| Formula | Symmetry | Method | Magnetocrystalline anisotropy constant [MJ/m³] | Magnetic anisotropy energy (MAE) [meV per magnetic atom] | Hardness parameter κ | Upper bound on (BH)_max [kJ/m³] | Spin magnetisation [T] |
|---|---|---|---|---|---|---|---|
| tetragonal Pd₉Pt₂Au | P4/mmm, tetragonal | r²SCAN with spin–orbit coupling | 1.55 | 0.16 | 6.00 | 11 | 0.23 |